Crystal  Symmetry  Functional  Remark  Result
Os2CeB2  Fddd, #70  r2SCAN meta-GGA  -  net moment 0.47 μB/formula unit
rock-salt CrN  -  HSE06+D3  in its own antiferromagnetic order  total spin moment 0.00 μB per formula unit
TaHfScO6  P42nm, #102  r²SCAN+rVV10  -  total spin moment per formula unit 0.00 μB
Co2GaTaS6  P-3m1  r²SCAN+rVV10  -  magnetic moment 0.00 μB/formula unit
Ti7SiN8  Fm-3m, #225  r2SCAN meta-GGA  -  net moment per formula unit 0.00 μB
BeRbCs2I5  I4/mcm, #140  r²SCAN+rVV10  -  total spin moment 0.00 μB per formula unit
Ce5Zr3O16  C222  r²SCAN+rVV10  -  total spin moment 0.00 μB per formula unit
ScCa3  Pbcm, #57  r2SCAN meta-GGA  -  net magnetic moment 0.63 μB/formula unit
Co3Ti2Sc  P4/mmm, #123  OFR2  -  net moment per formula unit 2.06 μB
BiSbSe2S  P-6m2, #187  r²SCAN+D4  -  net magnetic moment 0.00 μB per formula unit
CoPt  Pmma  DFT-LDA  -  magnetic moment 2.29 μB per formula unit
AgBa4O  Cmcm, #63  r2SCAN meta-GGA  -  magnetic moment per formula unit 0.49 μB
HfCo8  I4/mmm  HSE06 hybrid DFT  -  net moment m per formula unit 13.19 μ_B
PbFe2HfO6  Pmn21  r2SCAN meta-GGA  not the ground state  net magnetic moment 10.0 μB per formula unit
Y5Te4Se  I4/m, #87  r²SCAN+rVV10  -  magnetic moment 0.00 μB per formula unit
Sn4Rh5Hf4  P-43m, #215  r2SCAN meta-GGA  -  total spin moment 0.9 μB/formula unit
La3Ca2N3H4  R-3m, #166  r2SCAN meta-GGA  the magnetic order is undecided  magnetic moment 0.33 μB/formula unit
HfTiV2O8  P1  DFT (PBE)  another spin order may be lower  net magnetic moment 2.00 μB/formula unit
Cd3PCl3  Pm-3m, #221  r²SCAN+rVV10  -  total spin moment 0.00 μB per formula unit
TaCo  Pm-3m  TPSS  not the ground state  magnetic moment per formula unit 1.78 μB
ScMnCsS3  Cmcm, #63  r²SCAN+rVV10  -  total spin moment 0.00 μB/formula unit
TiCoRu2Al2  P3m1  r2SCAN meta-GGA  the magnetic order is undecided  net magnetic moment 0.15 μB per formula unit
stannite HgCu2GeS4  I-42m, #121  r2SCAN meta-GGA  -  total magnetic moment per formula unit 0.00 μB
MgTl2Se2  R-3m, #166  rev-vdW-DF2  -  magnetic moment 0.00 μB per formula unit